Formula	Space group	Functional	ρ [g/cm3]	Energy above the convex hull of competing phases [meV atom⁻¹]	Atomisation energy per atom [eV per atom]	Total DOS at the Fermi energy [per eV per atom]
Heusler Co2TiAl	Fm-3m	r²SCAN	6.49	-81	5.04	0.25